First-principles data

* orthorhombic MgNaSbO<sub>4</sub> (Imma): r²SCAN ρ 4.43 g/cm3, energy relative to competing phases 51 meV atom⁻¹, atomisation energy per atom 4.46 eV/atom
* hexagonal CuCaSb (P6<sub>3</sub>/mmc): r2SCAN+rVV10 ρ 5.43 g/cm3, energy relative to competing phases -58 meV atom⁻¹, atomisation energy per atom 3.83 eV/atom
* rhombohedral NaNCS (R3m): r²SCAN ρ 1.738 g/cm3, average distance from each atom to its closest neighbor 1.633 angstrom, lattice parameter a 4.022 angstrom, unit cell dimension c 16.59 angstrom, average S-site bond length (first coordination sphere) 1.610 angstrom [expt.: NaNCS (Pnma): density 1.73 g/cm³]
* Li2Cu4AlSi (P4/mmm): r²SCAN ρ 5.60 g/cm3, energy relative to competing phases 27 meV atom⁻¹, atomisation energy per atom 3.59 eV/atom, total DOS at the Fermi energy 0.24 per eV per atom
* tetragonal ZrSmSb (I4/mmm): r²SCAN ρ 7.64 g/cm3, energy relative to competing phases 9 meV atom⁻¹, total DOS at the Fermi energy 0.96 per eV per atom
* Ag28O9 (P-42m): r²SCAN ρ 8.15 g/cm3, energy relative to competing phases 35 meV atom⁻¹, atomisation energy per atom 2.95 eV/atom, total DOS at the Fermi energy 0.06 per eV per atom
* NiBe3Al2 (P63/mmc): GGA-PBEsol ρ 3.73 g/cm3, total DOS at the Fermi energy 0.18 per eV per atom
* tetragonal AuLaAs<sub>2</sub> (P4/nmm): GGA-PBE ρ 8.88 g/cm3, energy relative to competing phases 18 meV atom⁻¹, atomisation energy per atom 4.11 eV/atom, total DOS at the Fermi energy 0.26 per eV per atom
* monoclinic TiAg<sub>2</sub>BaSe<sub>4</sub> (P2/c): GGA-PBEsol ρ 5.24 g/cm3
* Ruddlesden-Popper MnSr<sub>2</sub>O<sub>4</sub>: r2SCAN+U ρ 5.45 g/cm3
* Sb3AsTe3 (R3m): r2SCAN+rVV10 ρ 6.40 g/cm3, energy relative to competing phases 61 meV atom⁻¹, atomisation energy per atom 2.74 eV/atom, total DOS at the Fermi energy 0.027 per eV per atom
* orthorhombic MgBaSi (Pnma): r²SCAN ρ 3.76 g/cm3, energy relative to competing phases 53 meV atom⁻¹, atomisation energy per atom 3.23 eV/atom [expt.: MgBaSi (anti-PbFCl type, P4/nmm): density 3.81 g/cm³ (directly measured density)]